Computed values

Crystal & Space group & System & Functional & Remark & Formation energy with the Fermi level at midgap [eV] \\
\hline
AgBiSnTe3 & P21/m & Te vacancy, site 2e at 0.73 0.25 0.98, in the growth that favours it most & r2SCAN+rVV10 with HSE06 band edges & further charges may be stable; By its imaginary polar vibration the perfect crystal would distort at 0 K, and these numbers are for the undistorted form & 1.01 \\
AgGaGeS$_{4}$ & I-4 & antimony incorporated on the germanium sublattice (Sb$_{\mathrm{Ge}}$), under the most favorable growth conditions for the defect & r2SCAN with HSE06 band edges & - & 1.13 \\
SiSe2 & I-42d & interstitial Se, in the growth that favours it most & r2SCAN+rVV10 with HSE06 band edges & further charges may be stable & 1.25 \\
3C-SiC & F-43m & interstitial Ag, in the growth that favours it most & r2SCAN with HSE06 band edges & further charges may be stable & 9.55 \\
Al$_{2}$Mo$_{3}$O$_{12}$ & Pbcn & vacant oxygen site (Va$_{\mathrm{O}}$), 8d (0.24, 0.18, 0.49), at the defect's most favourable chemical potentials & r2SCAN with HSE06 band edges & - & 1.70 \\
Hf$_{2}$N$_{2}$S & Immm & vacant sulfur site (Va$_{\mathrm{S}}$), under the most favorable growth conditions for the defect & r2SCAN with HSE06 band edges & - & 2.38 \\
SrLaSbTe & R3m & lithium incorporated on the strontium sublattice (Li$_{\mathrm{Sr}}$), under the most favorable growth conditions for the defect & r2SCAN+rVV10 with HSE06 band edges & - & 0.87 \\
K$_{3}$ErSi$_{3}$O$_{8}$(OH)$_{2}$ & Pnma & magnesium incorporated on the erbium sublattice (Mg$_{\mathrm{Er}}$), under the most favorable growth conditions for the defect & r2SCAN with HSE06 band edges & further charges may be stable & -0.05 \\
SiSeS & P21/c & Fe on Si's site, in the growth that favours it most & r2SCAN+rVV10 with HSE06 band edges & - & 0.80 \\
Cu$_{3}$PSe$_{2}$S$_{2}$ & Pmn2$_{1}$ & hydrogen interstitial defect (H$_{\mathrm{i}}$), under the most favorable growth conditions for the defect & r2SCAN with HSE06 band edges & - & 1.71 \\
fergusonite LuNbO$_{4}$ & C2/c & cerium incorporated on the lutetium sublattice (Ce$_{\mathrm{Lu}}$), under the most favorable growth conditions for the defect & r2SCAN with HSE06 band edges & further charges may be stable & -0.20 \\
Y$_{2}$ZnO$_{4}$ & C2/m & vacant oxygen site (Va$_{\mathrm{O}}$), 4i, frac. coords. 0.08 0 0.65, growth conditions minimizing the defect's E$_{form}$ & r2SCAN with HSE06 band edges & further charges may be stable & 0.30 \\